Computed values

| Formula | Symmetry | Method | Conventional cell volume (20 atoms) [Å³] |
|---|---|---|---|
| Fe₂Co₄AlGaC₂ | I4/mmm | DFT (r2SCAN) | 211.2 |